First-principles data

| Crystal | Symmetry | Method | Remark | Result |
|---|---|---|---|---|
| TaCo6Be | Fm-3m, cubic | r²SCAN | - | unit cell volume (32 atoms) 361.6 Å³ |
| Sr2LaNi | Cmcm, orthorhombic | r²SCAN | - | unit cell volume (16 atoms) 613.8 Å³ |
| TaNb3N4 | P-6m2, hexagonal | optB86b-vdW | - | unit cell volume 87.73 Å³; number of formula units Z 1 |
| Mg26HgSe27 | Fm-3m | HSE | - | unit cell volume 4443 Å³; number of formula units Z 4 |
| La3Au9Sn2 | Immm, orthorhombic | r²SCAN | - | unit cell volume (28 atoms) 632.2 Å³; volume per atom 22.58 Å³ |
| GaAlNBi | Pmn2_1, orthorhombic | rev-vdW-DF2 | - | unit cell volume (Z = 2) 159.3 Å³; volume per atom 19.91 Å³ |
| Sr5NiCu4 | Cmcm | r²SCAN | - | unit cell volume (Z = 4) 1112 Å³ |
| TlAg16Al15Te8S24 | P1, triclinic | r²SCANh | - | unit cell volume 1508 Å³; number of formula units Z 1 |
| niobium phosphide | I4_1md, tetragonal | revPBE | - | unit cell volume 129.0 Å³; number of formula units Z 4; volume per atom 16.13 Å³ |
| BaCo2As2 | I4/mmm | MACE-MPA-0 (machine-learned potential) | - | unit cell volume 202.2 Å³; number of formula units Z 2 |
| silica | R32, rhombohedral | BKS (force field) | - | unit cell volume (hexagonal axes) 432.2 Å³; number of atoms in the cell 27 |
| Li2MgSiSe4 | I-4, tetragonal | r²SCAN | - | unit cell volume 380.5 Å³; number of formula units Z 2 |
| Ca3Si5Ge | R3, rhombohedral | PET-OMat-S (machine-learned potential) | - | unit cell volume (hexagonal axes) 588.4 Å³; number of formula units Z 3 |
| Al2WO6 | P-31m | r²SCAN | - | unit cell volume (9 atoms) 83.91 Å³ |
| RhSi | P21/c | r²SCAN-L | - | unit cell volume 108.1 Å³; number of atoms in the cell 8; volume per atom 13.51 Å³ |
| C14H13NO7 | P2_1, monoclinic | r²SCAN+rVV10 | - | unit cell volume 652.4 Å³; number of formula units Z 2; volume per atom 9.320 Å³ |
| rock-salt zinc sulfide | Fm-3m, cubic | MACE-MPA-0 (machine-learned potential) | - | unit cell volume 132.1 Å³; number of atoms in the cell 8 |
| TaRhGa | Pnma | r²SCAN | - | unit cell volume (12 atoms) 185.4 Å³ |
| Sr2Mg2Au2Si3Ge | C2 | PET-OMat-S (machine-learned potential) | - | unit cell volume (20 atoms) 422.3 Å³ |
| Ag5CuSb2 | Pm, monoclinic | GGA-PBEsol | - | unit cell volume (8 atoms) 143.8 Å³ |
| Hf2Ir2Co2ZnIn | P-4m2 | GGA-PBEsol | - | unit cell volume 120.3 Å³; number of atoms in the cell 8 |
| NbIrCo2 | Amm2, orthorhombic | PET-OMat-S (machine-learned potential) | - | unit cell volume (Z = 4) 212.6 Å³ |
| SnGe7 | I-42m | vdW-DF3-opt2 | - | unit cell volume (16 atoms) 322.3 Å³; volume per atom 20.14 Å³ |
| Ba3Ta2Se9 | P21/c | PBE0 | - | unit cell volume (Z = 4) 1641 Å³ |
| Sc2MgIr3 | Cmmm, orthorhombic | r²SCAN | - | unit cell volume 191.3 Å³; number of formula units Z 2; volume per atom 15.94 Å³ |
| 1T-vanadium diselenide | P-3m1, trigonal | DFT-LDA | doubtful | unit cell volume (Z = 1) 54.75 Å³; volume per atom 18.25 Å³ |
| Ir3Rh | P6_3/mmc, hexagonal | r²SCAN-L | - | unit cell volume (16 atoms) 231.0 Å³; volume per atom 14.43 Å³ |
| BaRhSeO6 | P312, trigonal | GGA-PBEsol | - | unit cell volume (Z = 1) 127.6 Å³ |
| lanthanum copper oxyselenide | P4/nmm, tetragonal | r²SCAN | - | unit cell volume (8 atoms) 145.0 Å³; volume per atom 18.12 Å³ |
| Mg2HfSe4 | Cmmm, orthorhombic | r²SCAN | - | unit cell volume (Z = 2) 327.2 Å³ |
| Sr4IrPt3 | Pmma | r²SCAN+rVV10 | - | unit cell volume 433.3 Å³; number of atoms in the cell 16; volume per atom 27.08 Å³ |
| AlGa3P2As2 | R3m, rhombohedral | MACE-MPA-0 (machine-learned potential) | - | unit cell volume (hexagonal axes, 24 atoms) 531.3 Å³ |